First-principles data

[HSE06] orthorhombic AlInPBi (space group Pmm2): calculated energy gap = 0.00 eV
[mBJ] RuIn3 (space group P42/mnm), on the r2SCAN structure: calculated energy gap = 0.29 eV
[HSE06] BaAu2SnTe4 (space group C2221): calculated energy gap = 0.98 eV
[PBEsol+D3] trigonal GaBAs2 (space group P3m1), +2.4% biaxial strain in the (0001) plane, other dimensions held: calculated energy gap = 0.00 eV
[HSE06] triclinic C34H20N2O8 (space group P-1): calculated energy gap = 1.51 eV
[HSE03] orthorhombic ordered ZrI0.5Cl0.5Br2 (space group Amm2) (remark: doubtful: the cells may differ in a second way, such as a distortion that only some of them made, so their differences needn't come from the stated change): calculated energy gap = 0.74 eV
[rSCAN] HfTe (space group P4/nmm), +3.6% biaxial strain in the (001) plane: calculated energy gap = 0.00 eV
[optB86b-vdW] orthorhombic Au4CuSi (space group Cmmm): calculated energy gap = 0.00 eV
[r2SCAN+D3(BJ)] C2F6S (space group P21/m), at 3 GPa: calculated energy gap = 5.34 eV
[r2SCAN] Ca2SnO4 (space group Fddd), on the lattice of Sr2SnO4: calculated energy gap = 2.76 eV [experiment: unstrained Ca2SnO4 (Pbam): band gap 5.05 eV]
[r2SCAN+D3(BJ)] monoclinic Se2S (space group C2), -0.5% biaxial strain in the (010) plane (remark: doubtful: it relaxed to a cell whose proportions differ from the given one's by over 8%): calculated energy gap = 1.56 eV
[r2SCAN+rVV10] BaPb2O2S (space group P21/m): calculated energy gap = 2.61 eV